Simulation summary

compound & symmetry & theory & result \\
\hline
Mg2PbSnS4 & P2/m & HSE06 & unit cell volume 172.4 Å³; number of atoms in the cell 8 \\
YScAgHg3 & P1 & PET-OMat-S (machine-learned potential) & unit cell volume 138.4 Å³; number of atoms in the cell 6; volume per atom 23.07 Å³ \\